According to PET-OMat-S (machine-learned potential), Mg2NiGa3 [Cmcm] has a unit-cell volume (24 atoms) of 395.0 Å³.
At the GGA-PBE level, cubic calcium fluoride shows a unit-cell volume (12 atoms) of 168.2 Å³ and a volume per atom of 14.02 Å³.
According to PET-OMat-S (machine-learned potential), Co2Zr3Mg [P4/mmm] has a unit-cell volume of 110.2 Å³ and a number of atoms in the cell of 6.
At the AM05 level, ZnTiF6 (zinc hexafluorotitanate) [Fm-3m] shows a unit-cell volume of 472.5 Å³, a number of atoms in the cell of 32 and a volume per atom of 14.77 Å³.
According to SevenNet-l3i5+D3(BJ) (machine-learned potential), ZnSrC2O6 [R-3] has a unit-cell volume (hexagonal axes) of 353.2 Å³ and a number of formula units Z of 3.
At the GGA-PBE level, GaIn2SbAs2 [P3m1] shows a unit-cell volume of 178.7 Å³ and a number of formula units Z of 1.
At the revTPSS level, SnSb3 [Pmm2] (remark: doubtful: it relaxed to a cell whose proportions differ from the given one's by over 8%) shows a unit-cell volume (4 atoms) of 114.4 Å³.
At the rev-vdW-DF2 level, BiSbSeTe2 [Imm2] shows a unit-cell volume of 640.3 Å³ and a number of atoms in the cell of 20.